Calculated properties

We ran DFT (r2SCAN) on Ru3SnGeS2 (R-3m, no. 166) and found that its conventional cell volume (hexagonal axes, Z = 3) is 352.4 Å³.
We ran r²SCAN+D3(BJ) on Al2Si2O7 (C2/m, no. 12) and found that its conventional cell volume (22 atoms) is 213.3 Å³.